BeSiAsP (Cc) was studied in r²SCANh, where its unit cell volume (16 atoms) equals 283.0 Å³.
Within MACE-MPA-0 (machine-learned potential), PtCu3 (P63/mmc) is found to have a unit cell volume (8 atoms) of 103.7 Å³ and a volume per atom of 12.96 Å³.
Li3Ag (Fm-3m) was studied in PBE+D3, where its unit cell volume (Z = 4) equals 247.0 Å³.
β1-Cu3Al (Fm-3m) was studied in r2SCAN, where its unit cell volume equals 193.3 Å³ and its number of atoms in the cell equals 16.
Within PBEsol, InGa3AlPAs4 (Cm) is found to have a unit cell volume of 464.0 Å³ and a number of atoms in the cell of 20.
Within AM05, CdSn3Se4 (P4/mmm) is found to have a unit cell volume of 203.9 Å³ and a number of atoms in the cell of 8.
Within HSE06, Hf4AlPb (I422) is found to have a unit cell volume of 260.1 Å³ and a number of atoms in the cell of 12.
Within r2SCAN, TaWMo2P4 (Pmm2) is found to have a unit cell volume of 118.3 Å³ and a number of atoms in the cell of 8.
Zr3ScAg4Ga4 (C2/m) was studied in PET-OMat-S (machine-learned potential), where its unit cell volume equals 446.1 Å³ and its number of formula units Z equals 2.
Within r²SCAN+D3(BJ), CaRhSiN (P4/nmm) is found to have a unit cell volume (8 atoms) of 123.3 Å³.
Within PBE+D3, cubic Li2S is found to have a unit cell volume (12 atoms) of 172.7 Å³ and a volume per atom of 14.39 Å³.
Within r2SCAN, KVMoO6 (Pnma) is found to have a unit cell volume (36 atoms) of 513.7 Å³ and a volume per atom of 14.27 Å³.
Within r²SCAN+D3(BJ), Tl3InP2Bi2 (C2) is found to have a unit cell volume of 521.4 Å³, a number of atoms in the cell of 16 and a volume per atom of 32.59 Å³.
Within PBEsol, Pb2GeTe3 (Immm) is found to have a unit cell volume of 369.9 Å³ and a number of formula units Z of 2.
Within PET-OMat-S (machine-learned potential), Cd4ZnS5 (Imm2) is found to have a unit cell volume of 497.0 Å³ and a number of formula units Z of 2.
Within PBEsol, CrRu5 (P4/mmm) is found to have a unit cell volume (6 atoms) of 78.43 Å³ and a volume per atom of 13.07 Å³.